{"compound": "orthorhombic CdSiAsP", "space_group": "I2_12_12_1", "method": "HSE06", "mean atomic volume [Å3/atom]": 22.6}
{"compound": "Zr3Pt6Fe2Co", "space_group": "C2/m", "method": "PET-OMat-S (machine-learned potential)", "wavenumber of the lowest-lying optical phonon at the Brillouin zone centre (negative if imaginary) [cm⁻¹]": 72.82}
{"compound": "rhombohedral GaCo8Mn4Si3", "space_group": "R-3m", "method": "r2SCAN", "elastic modulus c11 [GPa]": 420, "elastic modulus c12 [GPa]": 148, "elastic modulus c13 [GPa]": 115, "elastic modulus c33 [GPa]": 445, "elastic modulus c44 [GPa]": 108, "elastic modulus c14 [GPa]": 41.0}
{"compound": "monoclinic Al3CuTi6", "space_group": "P2_1/m", "method": "r2SCAN", "3d orbital population per Ti atom (occupied states)": 3.0, "centroid of the occupied Ti 3d PDOS (EF = 0) [eV]": -1.31, "3d orbital population per Cu atom (occupied states)": 9.6, "centroid of the occupied Cu 3d PDOS (EF = 0) [eV]": -3.26, "3p orbital population per Al atom (occupied states)": 2.5, "centroid of the occupied Al 3p PDOS (EF = 0) [eV]": -2.70}